Computed values

## Mg2AgPd3Al4 (No. 1)
r2SCAN results
cell volume: 163.8 Å³
number of atoms in the cell: 10

## BiWO3 (Pm-3m)
PBEsol results
unit cell volume: 63.60 Å³
number of formula units Z: 1

## TiVC (No. 31)
LDA results
conventional cell volume: 69.22 Å³
number of formula units Z: 2

## MgRh4Sn6 (No. 121)
r2SCAN results
volume of the unit cell (Z = 2): 457.4 Å³

## Mg2Cd3S5 (No. 119)
HSE06 results
conventional cell volume: 486.4 Å³
number of formula units Z: 2
volume per atom: 24.32 Å³

## BaYFe2O5 (Pmma)
r²SCAN+U results
unit cell volume (18 atoms): 234.7 Å³
volume per atom: 13.04 Å³

## KBaMnO3 (No. 11)
r²SCAN+U results
cell volume V: 216.2 Å³
number of atoms in the cell: 12
volume per atom: 18.02 Å³

## IrSi (No. 221)
PBE results
volume of the unit cell (2 atoms): 27.11 Å³
volume per atom: 13.55 Å³

## Sc2Pt (Pnma)
r2SCAN results
unit-cell volume: 244.2 Å³
number of formula units Z: 4
volume per atom: 20.35 Å³

## SnMoS4 (No. 160)
r²SCAN+rVV10 results
unit cell volume (hexagonal axes): 364.7 Å³
number of formula units Z: 3
volume per atom: 20.26 Å³

## AcLaTl2Te3Se (No. 1)
r2SCAN results
conventional cell volume: 610.8 Å³
number of formula units Z: 2
volume per atom: 38.17 Å³

## MgLa2InN (No. 123)
HSE06 results
unit cell volume: 119.6 Å³
number of atoms in the cell: 5

## A-site-ordered perovskite BiCu3Cr4O12
r²SCAN+U results
volume of the conventional unit cell: 389.6 Å³
number of formula units Z: 2

## Ba5BiPo4O15 (No. 12)
r2SCAN results
cell volume V (Z = 4): 1699 Å³

## MgPd2Ga (No. 123)
SevenNet-l3i5 (machine-learned potential) results
unit cell volume (4 atoms): 61.89 Å³

## RhPt3 (No. 221)
PET-OMAD-S (machine-learned potential) results
volume of the conventional unit cell (Z = 1): 58.44 Å³

## AgIn (P6/mmm)
r2SCAN results
conventional cell volume (Z = 3): 136.8 Å³

## BiCd4O(BO3)3 (No. 8)
r2SCAN results
unit cell volume (Z = 2): 439.9 Å³
volume per atom: 12.22 Å³

## SrIn2O4 (No. 62)
r2SCAN results
unit cell volume: 372.1 Å³
number of formula units Z: 4

## Ca3Fe2Si3O12 garnet
PBEsol, at 300 K with vibrations, on the crystal relaxed again in that results
cell volume: 1770 Å³
number of formula units Z: 8
volume per atom: 11.06 Å³

## HfGeN2 (C2/m)
PBEsol results
unit cell volume: 296.3 Å³
number of formula units Z: 6

## LaRhGe3 (No. 107)
optB88-vdW results
volume of the unit cell: 209.3 Å³
number of formula units Z: 2

## CaAu3Si (No. 129)
r2SCAN results
cell volume (10 atoms): 203.8 Å³
volume per atom: 20.38 Å³

## NaLi2AsO4 (No. 31)
r²SCAN+rVV10 results
unit-cell volume: 179.4 Å³
number of formula units Z: 2